First-principles data

LaO₆TiU in P3̄1c, no. 163
functional: r2SCAN+U
conventional cell volume (18 atoms): 263.9 Å³

Mo₄RhV₅ in P4/mmm, no. 123
functional: MACE-MPA-0 (machine-learned potential)
conventional cell volume: 144.4 Å³
number of atoms in the cell: 10
volume per atom: 14.44 Å³

AgCdPt₃ in P2/m, no. 10
functional: PET-MAD-S 1.6 (machine-learned potential)
conventional cell volume (10 atoms): 162.6 Å³

Ga₃O₆Sc in Cm, no. 8
functional: MACE-MPA-0 (machine-learned potential)
conventional cell volume: 218.8 Å³
number of formula units Z: 2

CuGe2As3 in Cc
functional: PET-MAD-S 1.6 (machine-learned potential)
conventional cell volume: 530.4 Å³
number of formula units Z: 4

Cl₂Fe₂MgMo₂O₈ in C2/m, no. 12
functional: r2SCAN+U
conventional cell volume: 501.9 Å³
number of formula units Z: 2

La₃₁Sc in Pm3̄m, no. 221
functional: r2SCAN
conventional cell volume (Z = 1): 1208 Å³
volume per atom: 37.76 Å³

CuInMn₂Se₄ in I4̄2m, no. 121
functional: r2SCAN+rVV10
conventional cell volume (Z = 2): 388.8 Å³

rock-salt HK
functional: LDA
conventional cell volume: 163.7 Å³
number of formula units Z: 4

AgSnZnZr in Pmmm, no. 47
functional: r2SCAN
conventional cell volume: 76.32 Å³
number of atoms in the cell: 4

CaIn₅Rh₆ in Cmmm, no. 65
functional: r2SCAN
conventional cell volume (24 atoms): 403.2 Å³
volume per atom: 16.80 Å³

SeSr₃Te₂ in P3̄m1, no. 164
functional: MACE-MPA-0 (machine-learned potential)
conventional cell volume (6 atoms): 213.9 Å³

MoSeTe in P63mc
functional: LDA
conventional cell volume: 131.4 Å³
number of atoms in the cell: 6

EuZnSi in P63/mmc
functional: r2SCAN
conventional cell volume: 132.0 Å³
number of formula units Z: 2
volume per atom: 22.00 Å³

BaCoLaMg₂ in P4/mmm, no. 123
functional: r2SCAN
conventional cell volume: 144.3 Å³
number of atoms in the cell: 5
volume per atom: 28.87 Å³

4H-SZn
functional: WC
conventional cell volume: 153.6 Å³
number of atoms in the cell: 8

VTa2N3 in R32
functional: r2SCAN
conventional cell volume (hexagonal axes): 181.6 Å³
number of formula units Z: 3

GaN in P4₂/mnm, no. 136
functional: HSE06
conventional cell volume (Z = 4): 95.12 Å³

Na2CdZnF6 in Fm-3m
functional: r2SCAN
conventional cell volume: 578.4 Å³
number of formula units Z: 4

Sb₅ScSe₆Te₃ in Cm, no. 8
functional: HSE06+D3
conventional cell volume: 849.0 Å³
number of formula units Z: 2

A-type O₃Pr₂
functional: HSE06+D3
conventional cell volume: 77.20 Å³
number of atoms in the cell: 5

Rh₂SbSc in Fm3̄m, no. 225
functional: PBE
conventional cell volume: 270.1 Å³
number of atoms in the cell: 16

zinc-blende InSb
functional: SCAN
conventional cell volume: 277.3 Å³
number of atoms in the cell: 8

Al₃GaO₈Si in Cm, no. 8
functional: PBEsol
conventional cell volume (26 atoms): 256.5 Å³
volume per atom: 9.867 Å³